Computed values

r2SCAN predicts that interstitial O in amorphous ZrO2 (mean over sites) (remark: the same calculation in HSE06 failed its lab check; a learned potential made the glass) has a (+1/0) defect level above the top of the valence band of 0.48 eV, a (0/-1) defect level above the top of the valence band of 1.43 eV, a (-1/-2) defect level above the top of the valence band of 0.73 eV and a (0/-2) defect level above the top of the valence band of 1.08 eV.
r2SCAN predicts that the (001) surface of Ni2Si (space group Pnma) (ending in Ni over Si) has a work function Φ of 4.68 eV. In the lab, Ni2Si (Pnma) shows a work function of 4.79 eV (polycrystal).
r2SCAN predicts that Pb₂MgO₅ (space group Cmcm, orthorhombic) has an electron effective mass of 0.23 m₀.
r2SCAN+rVV10 gives C₁₆H₁₂F₃NO₃ (space group P1̄, triclinic) a ΔE_hull of 278 meV/atom, an energy of cohesion of 5.15 eV atom⁻¹ and a density ρ of 1.60 g/cm³.
HSE06 gives interstitial H in ordered In₀.₂₅Ga₀.₇₅N (space group P3m1, trigonal) a (+1/0) defect level above the top of the valence band of 1.84 eV and a (+1/0) defect level below the bottom of the conduction band of 0.02 eV.
PBEsol gives CaPdAg₄ (space group F4̄3m, cubic) (biaxially strained by -1% in the (111) plane) an average volume per atom of 18.4 Å³ per atom.
HSE06 predicts that Bi on Ga's site in wurtzite GaN (space group P63mc) (remark: further charges may be stable) has an emission FWHM at 300 K for electron capture in charge state +2 of 0.56 eV.
r2SCAN predicts that Mg₃PtSn (space group C2/m, monoclinic) has a Drude plasma frequency of 5.29 eV, a Fermi velocity vF (rms) of 8.28 ×10⁵ m/s, a bulk resistivity × electron mean free path of 15.5 ×10⁻¹⁶ Ω m², a minimum plasma frequency of 3.68 eV, a largest principal value of ωp of 6.62 eV and a ρλ product along the best axis of 10.7 ×10⁻¹⁶ Ω m².
HSE06 gives Ba₂InSbO (space group P2₁/m, monoclinic) a calculated bandgap of 0.52 eV.
r2SCAN with HSE06 band edges predicts that a Mn atom occupying a Sc lattice site in Sr₂BiScO₆ (space group P2₁/c, monoclinic) (remark: further charges may be stable) has a (-2/-3) defect level above the top of the valence band of 3.19 eV, a (-2/-3) defect level below the bottom of the conduction band of 0.52 eV, a (-3/-4) defect level above the top of the valence band of 3.25 eV and a (-3/-4) defect level below the bottom of the conduction band of 0.46 eV.
r2SCAN+rVV10 predicts that Ge2Te2S (space group Cmc21) has a CIE L* of 74, a CIELAB a* of 1, a CIELAB yellow-blue coordinate b* of -7 and a C*ab of 7.
r2SCAN+U predicts that TlNiCl₃ (space group P6₃/mmc, hexagonal) has a size of the spin moment per nickel atom with spin-orbit interaction included of 1.66 μB.
PBEsol+DMFT gives TaNi₅ (space group P6̄2m, hexagonal) a largest lasting magnetic moment of any d shell in the paramagnetic regime of 0.096 μB, a maximum equal-time d-shell moment of 1.038 μB and a quasiparticle mass enhancement of 1.415.
r2SCAN+SOC gives Mo₃Se₂S₄ (space group P3m1, trigonal) a r²SCAN bandgap including SOC of 0.80 eV.
r2SCAN predicts that CaAl₃ (space group P6₃/mmc, hexagonal) has an ε2 at 0.5 eV excluding the intraband (Drude) term of 154, an ε2 at 0.75 eV excluding the intraband (Drude) term of 76, an ε2 at 1 eV excluding the intraband (Drude) term of 55, an ε2 at 1.25 eV excluding the intraband (Drude) term of 36, an ε2 at 1.5 eV excluding the intraband (Drude) term of 28 and an ε2 at 2 eV excluding the intraband (Drude) term of 23.
r2SCAN gives CuZn₂P₂O₈ (space group P1̄, triclinic) (biaxially strained by -3.6% in the (100) plane) a maximum local spin moment of 0.683 μB, a ΔE vs. the undeformed cell of 15.86 meV/atom and a half-trace of the in-plane stress tensor (compression negative) of -6.350 GPa.
GFN1-xTB (tight binding) predicts that ordered ZrS₁.₂₅Se₀.₇₅ (space group Pm, monoclinic) (remark: doubtful: it relaxed to a cell whose proportions differ from the given one's by over 8%; without LO-TO splitting) has a top zone-centre optical mode of 281 cm⁻¹.
r2SCAN predicts that CaY₂ (space group I4/mmm, tetragonal) has a spectral width of the hyperbolic regime of 0.00 eV and an absorptive part ε2 of the interband dielectric function averaged from 800 to 2500 nm of 32.
HSE06 predicts that a neutral native C interstitial in Ta₂Mo₃CrC₆ (space group P3m1, trigonal) (calculated in a cell of 48 atoms) has an electronic density of states near the Fermi level (within about 0.4 eV) of 0.271 states/eV per atom.
HSE06+BSE predicts that BaBeGeO₄ (space group Cm, monoclinic) has a binding energy Eb of the lowest-energy direct exciton of 0.704 eV and a real part of the complex refractive index at 589 nm with excitonic effects of 1.838.
r2SCAN gives Zn2Ga (space group I4/mmm) a CIE L* of 88, a CIELAB a* of -1, a CIELAB yellow-blue coordinate b* of -8 and a C*ab of 8.
r2SCAN predicts that ScZnGa (space group P6̄m2, hexagonal) has a hydrostatic bulk modulus of 88.5 GPa.
HSE06 gives CsAlTe₂ (space group C2/c, monoclinic) a ΔHf of -0.99 eV atom⁻¹.
HSE06+SOC gives holes in the valence band of Ruddlesden–Popper Cs₂SnI₂Cl₂ a peak thermoelectric power factor per relaxation time at 300 K of 5.8 ×10¹⁰ W/(m K² s), a peak thermoelectric power factor per relaxation time at 600 K of 11 ×10¹⁰ W/(m K² s) and a peak thermoelectric power factor per relaxation time at 900 K of 14 ×10¹⁰ W/(m K² s).